{"formula": "InSBr", "sg": "#14", "xc": "r2SCAN+rVV10", "principal component of the electric field gradient at the indium site [×10²¹ V/m²]": -16.0, "η of the EFG at In": 0.56, "abs(C_Q) for In [MHz]": 299, "In NQR frequency ν_NQR (highest line) [MHz]": 48.5, "principal component of the electric field gradient at the sulfur site [×10²¹ V/m²]": -6.19, "η of the EFG at S": 0.48}
{"formula": "Zr2Ir12Si7", "sg": "P-3", "xc": "r²SCAN", "principal component of the electric field gradient at the zirconium site [×10²¹ V/m²]": -2.05, "η of the EFG at Zr": 0.00, "abs(C_Q) for Zr [MHz]": 8.72, "Zr NQR frequency ν_NQR (highest line) [MHz]": 2.62}
{"formula": "TaNiRuIr", "sg": "Pmmm", "xc": "r²SCAN", "principal component of the electric field gradient at the tantalum site [×10²¹ V/m²]": -5.12, "η of the EFG at Ta": 0.79, "abs(C_Q) for Ta [MHz]": 392, "Ta NQR frequency ν_NQR (highest line) [MHz]": 78.4, "principal component of the electric field gradient at the nickel site [×10²¹ V/m²]": -1.17, "η of the EFG at Ni": 0.15}
{"formula": "CaIrSn5", "sg": "P4/mmm", "xc": "r²SCAN", "principal component of the electric field gradient at the calcium site [×10²¹ V/m²]": 1.32, "η of the EFG at Ca": 0.00, "abs(C_Q) for Ca [MHz]": 1.31, "Ca NQR frequency ν_NQR (highest line) [MHz]": 0.280}
{"formula": "Hf2Ir5GaB2", "sg": "#127", "xc": "r²SCAN", "principal component of the electric field gradient at the hafnium site [×10²¹ V/m²]": 12.2, "abs(C_Q) for Hf [MHz]": 995, "Hf NQR frequency ν_NQR (highest line) [MHz]": 210, "principal component of the electric field gradient at the gallium site [×10²¹ V/m²]": 1.25, "η of the EFG at Ga": 0.00}
{"formula": "ZrTi2Pt4Sb4", "sg": "#121", "xc": "r²SCAN", "principal component of the electric field gradient at the zirconium site [×10²¹ V/m²]": -2.89, "η of the EFG at Zr": 0.00, "abs(C_Q) for Zr [MHz]": 12.3, "Zr NQR frequency ν_NQR (highest line) [MHz]": 3.69, "principal component of the electric field gradient at the titanium site [×10²¹ V/m²]": 0.80, "η of the EFG at Ti": 0.00}
{"formula": "NaTl3Be2Cl8", "sg": "P-3m1", "xc": "r2SCAN+rVV10", "principal component of the electric field gradient at the sodium site [×10²¹ V/m²]": -0.22, "η of the EFG at Na": 0.00, "abs(C_Q) for Na [MHz]": 0.559, "Na NQR frequency ν_NQR (highest line) [MHz]": 0.279, "principal component of the electric field gradient at the beryllium site [×10²¹ V/m²]": -0.185, "η of the EFG at Be": 0.00}
{"formula": "Li2SrCaBr6", "sg": "#146", "xc": "r2SCAN+rVV10", "principal component of the electric field gradient at the strontium site [×10²¹ V/m²]": 1.96, "η of the EFG at Sr": 0.00, "abs(C_Q) for Sr [MHz]": 14.5, "Sr NQR frequency ν_NQR (highest line) [MHz]": 2.41, "principal component of the electric field gradient at the calcium site [×10²¹ V/m²]": 0.49, "η of the EFG at Ca": 0.00}